crystal & functional & remark & lattice component of the thermal conductivity at 300 K [W/m·K] \\
\hline
melt-quenched amorphous Fe$_{67}$Co$_{18}$Nb$_8$B$_7$ & r²SCAN & a learned potential made the glass; some cells are partly ordered; this method failed its lab check & 0.93 \\
melt-quenched amorphous Ta$_{76}$Co$_{13}$W$_{11}$ & r²SCAN & a learned potential made the glass; this method failed its lab check & 0.55 \\
melt-quenched amorphous Fe$_{59}$Ga$_6$B$_{35}$ & r²SCAN & a learned potential made the glass; this method failed its lab check & 0.82 \\